Simulation summary

Tl₅BiS₄ (C2/m) by r2SCAN+rVV10 → shear modulus 13.3 GPa, Young's modulus 34.2 GPa, Poisson ratio 0.29, volumetric mass density 7.93 g/cm^3, K 24.0 GPa, A^U 2.2
MgTa2N3 (P63/mcm) by DFT (r2SCAN) → shear modulus 220 GPa, Young's modulus 529 GPa
CaTi₂O₄ (Cmcm) by r2SCAN+U → shear modulus 97.7 GPa, Young's modulus 247 GPa, Poisson ratio 0.27, volumetric mass density 4.28 g/cm^3, K 176 GPa, A^U 0.24
ScCo₂C (P6₂22) by DFT (r2SCAN) → shear modulus 67.2 GPa, Young's modulus 180 GPa, Poisson ratio 0.34, volumetric mass density 6.39 g/cm^3, K 188 GPa, A^U 0.74
Ba₃Cu₄Sb₄ (C2/m) by DFT (r2SCAN) → shear modulus 30 GPa, Young's modulus 76 GPa
LaI₃ (Cmcm) by r2SCAN+rVV10 → shear modulus 11.9 GPa, Young's modulus 30.0 GPa, Poisson ratio 0.26, volumetric mass density 5.52 g/cm^3, K 18.2 GPa, A^U 1.3 [observed: density = 5.63 g/cm³]
alpha-W by DFT (r2SCAN) → shear modulus 162 GPa, Young's modulus 417 GPa, Poisson ratio 0.28, volumetric mass density 19.2 g/cm^3, K 322 GPa, A^U 0.02 [observed: shear modulus = 151.4 GPa (single crystal), Young's modulus = 400 GPa (wire), Poisson's ratio = 0.28 (bcc), density = 19.3 g/cm³ (bulk), bulk modulus = 311 GPa (bcc, single crystal, 300 K, adiabatic)]
Ti2MnGa (P4/mmm) by DFT (r2SCAN) → shear modulus 42.7 GPa, Young's modulus 113 GPa, Poisson ratio 0.32, volumetric mass density 5.85 g/cm^3, K 103 GPa, A^U 7.1
Zr3CuAl3Si2 (P-62m) by DFT (r2SCAN) → shear modulus 81.4 GPa, Young's modulus 204 GPa, Poisson ratio 0.25, volumetric mass density 5.28 g/cm^3, K 136 GPa, A^U 0.37
ScZr2 (Cmcm) by DFT (r2SCAN) → shear modulus 44.6 GPa, Young's modulus 113 GPa, Poisson ratio 0.27, volumetric mass density 5.31 g/cm^3, K 82.1 GPa, A^U 0.07
TiTa3S6 (P6322) by r2SCAN+rVV10 → shear modulus 78 GPa, Young's modulus 187 GPa
TiCoIrSn (F4̄3m) by DFT (r2SCAN) → shear modulus 71.8 GPa, Young's modulus 192 GPa, Poisson ratio 0.34, volumetric mass density 11.4 g/cm^3, K 196 GPa, A^U 1.4